First-principles data

crystal  space group  case  method  remark  result
Bi3InO6  R-3  Sn-on-Bi substitution (Sn_Bi), at the chemical potential limit most favorable to the defect  r2SCAN with HSE06 band edges  -  formation energy in the -1 charge state with the Fermi level at the valence band maximum 3.68 eV
Sr2CoTaO6  Fm-3m  Ta on Co's site, in the growth that favours it most  r2SCAN with HSE06 band edges  further charges may be stable  formation energy in the +2 charge state with the Fermi level at the valence band maximum -4.85 eV; formation energy in the +1 charge state with the Fermi level at the valence band maximum -1.37 eV
C10H8Dy2N4O14S  C2/c  O vacancy defect (v_O), 8f (0.24, 0.4, 0.68), at equilibrium with the competing phases the host would decompose into  r2SCAN+rVV10 with HSE06 band edges  further charges may be stable  formation energy in the +2 charge state with the Fermi level at the valence band maximum -1.87 eV; formation energy in the 0 charge state with the Fermi level at the valence band maximum 1.62 eV
Zn2TeS  Cm  F on Te's site, site 2a at 0.43 0 0.79, in the growth that favours it most  r2SCAN with HSE06 band edges  -  formation energy in the +1 charge state with the Fermi level at the valence band maximum 0.14 eV; formation energy in the 0 charge state with the Fermi level at the valence band maximum 2.05 eV; formation energy in the -1 charge state with the Fermi level at the valence band maximum 2.90 eV
InGaO3  R-3  Mg-on-Ga substitution (Mg_Ga), at the chemical potential limit most favorable to the defect  r2SCAN with HSE06 band edges  further charges may be stable  formation energy in the +1 charge state with the Fermi level at the valence band maximum 2.53 eV; formation energy in the 0 charge state with the Fermi level at the valence band maximum 2.23 eV; formation energy in the -1 charge state with the Fermi level at the valence band maximum 3.20 eV
Ba2Ti4O9F2  C2/m  Cr-on-Ti substitution (Cr_Ti), 4i site at (0.17, 0, 0.23), under the growth conditions most favorable for the defect  r2SCAN with HSE06 band edges  further charges may be stable  formation energy in the +2 charge state with the Fermi level at the valence band maximum -2.67 eV; formation energy in the +1 charge state with the Fermi level at the valence band maximum -1.35 eV; formation energy in the -1 charge state with the Fermi level at the valence band maximum 2.91 eV
Sc2SeS2  Immm  Se on the S site (Se_S), at the chemical potential limit most favorable to the defect  r2SCAN with HSE06 band edges  -  formation energy in the +2 charge state with the Fermi level at the valence band maximum 0.69 eV; formation energy in the 0 charge state with the Fermi level at the valence band maximum 0.06 eV
zinc-blende AlSb  -  O-on-Sb substitution (O_Sb), at the chemical potential limit most favorable to the defect  r2SCAN+rVV10 with HSE06 band edges  further charges may be stable  formation energy in the +1 charge state with the Fermi level at the valence band maximum 2.96 eV; formation energy in the 0 charge state with the Fermi level at the valence band maximum 3.59 eV; formation energy in the -1 charge state with the Fermi level at the valence band maximum 4.22 eV
CuGaTeSe  Cc  Se on Te's site, in the growth that favours it most  r2SCAN+rVV10 with HSE06 band edges  -  formation energy in the 0 charge state with the Fermi level at the valence band maximum 0.07 eV; formation energy in the -2 charge state with the Fermi level at the valence band maximum 3.60 eV
ordered CuGaSe0.5S1.5  C2  Ga vacancy defect (v_Ga), at the chemical potential limit most favorable to the defect  r2SCAN with HSE06 band edges  further charges may be stable  formation energy in the +1 charge state with the Fermi level at the valence band maximum 3.15 eV; formation energy in the 0 charge state with the Fermi level at the valence band maximum 3.09 eV; formation energy in the -1 charge state with the Fermi level at the valence band maximum 3.34 eV; formation energy in the -2 charge state with the Fermi level at the valence band maximum 3.79 eV; formation energy in the -3 charge state with the Fermi level at the valence band maximum 4.65 eV
CaMg3GeN4  Cm  C on N's site, site 2a at 0.14 0 0.54, in equilibrium with the phases into which the crystal would decompose  r2SCAN with HSE06 band edges  -  formation energy in the 0 charge state with the Fermi level at the valence band maximum 4.33 eV; formation energy in the -1 charge state with the Fermi level at the valence band maximum 5.38 eV
Sc6TeO12  R-3  C on O's site, site 18f at 0.03 0.19 0.88, in the growth that favours it most  r2SCAN with HSE06 band edges  -  formation energy in the +4 charge state with the Fermi level at the valence band maximum -3.37 eV; formation energy in the +1 charge state with the Fermi level at the valence band maximum 3.38 eV; formation energy in the -1 charge state with the Fermi level at the valence band maximum 9.84 eV; formation energy in the -2 charge state with the Fermi level at the valence band maximum 13.39 eV
YCuS2  Pnma  Cu vacancy defect (v_Cu), at the chemical potential limit most favorable to the defect  r2SCAN with HSE06 band edges  -  formation energy in the 0 charge state with the Fermi level at the valence band maximum 1.15 eV; formation energy in the -1 charge state with the Fermi level at the valence band maximum 1.21 eV
Cu2MgO4  I41/a  Cu vacancy defect (v_Cu), assuming phase equilibrium with the bulk decomposition products  r2SCAN with HSE06 band edges  further charges may be stable  formation energy in the +3 charge state with the Fermi level at the valence band maximum -0.58 eV; formation energy in the +2 charge state with the Fermi level at the valence band maximum -0.32 eV; formation energy in the +1 charge state with the Fermi level at the valence band maximum 0.95 eV; formation energy in the 0 charge state with the Fermi level at the valence band maximum 2.81 eV; formation energy in the -1 charge state with the Fermi level at the valence band maximum 4.66 eV; formation energy in the -2 charge state with the Fermi level at the valence band maximum 7.18 eV
monoclinic MgWO4  -  O vacancy defect (v_O), 4g (0.28, 0.39, 0.06), in the defect's most favourable growth limit  r2SCAN with HSE06 band edges  further charges may be stable  formation energy in the +2 charge state with the Fermi level at the valence band maximum -4.50 eV; formation energy in the +1 charge state with the Fermi level at the valence band maximum -1.38 eV; formation energy in the 0 charge state with the Fermi level at the valence band maximum 2.22 eV
ordered Mg0.5Cd0.5Te0.5Se0.5  R3m  Co-on-Mg substitution (Co_Mg), at the chemical potential limit most favorable to the defect  r2SCAN+rVV10 with HSE06 band edges  -  formation energy in the 0 charge state with the Fermi level at the valence band maximum 0.45 eV; formation energy in the -1 charge state with the Fermi level at the valence band maximum 1.89 eV